## InRbS2 (C2/c, #15)
B3LYP results
calculated band gap: 3.29 eV

## PuNa2Cl5 (Cmcm, #63)
r2SCAN+U results
field gradient Vzz (Na): 0.133 ×10²¹ V/m²
field gradient's asymmetry (Na): 0.97
quadrupole coupling size (Na): 0.334 MHz
highest NQR line (Na): 0.192 MHz

## Al2C3N6 (R-3c, #167)
r2SCAN results
energy above hull: 70 meV/atom
cohesive energy: 5.87 eV/atom
density: 2.47 g/cm³

## I-42d AgAlTe2(101) on P21/c Ba2Bi2O5(10-1)
r2SCAN+rVV10 results
work of separation: 0.53 J/m²
shortest distance across: 1.74 Å
interface dipole: 1.19 eV

## (010) CrMo4W4 surface (Fmmm, #69), d_slab = 14.0 Å
r2SCAN results
surface energy: 3.45 J/m²

## HfPdGeSi (Pmn21)
PET-MAD-S 1.6 (machine-learned potential) results
lowest optical phonon at the zone centre (negative if imaginary): 70.67 cm⁻¹

## MgZnTe2 (Pmc21)
r2SCAN+rVV10 results
quadrupole coupling size (Zn): 1.21 MHz
highest NQR line (Zn): 0.333 MHz

## hexagonal La2O3 (P-3m1), Pd on La's site, in the growth that favours it most
r2SCAN with HSE06 band edges results
remark: further charges may be stable
formation energy with Fermi level at valence band top (charge -3): 10.16 eV